| formula | space group | method | transverse speed of sound in a polycrystal [km/s] | elastic Debye temperature [K] |
|---|---|---|---|---|
| Co3FeTi12 | #12 | MACE-MPA-0 (machine-learned potential) | 2.961 | 403.2 |
| Li2Ga2SiS6 | Cc | DFT (r2SCAN) | 2.877 | 345.4 |